DFT results

Formula	Symmetry	Theory	Result
Sc3MgRu4	R-3m	r2SCAN	volume per atom 16 Å³ per atom
Cr3Pt	Pm-3n	r2SCAN	largest local spin moment inside an integration sphere 2.64 μB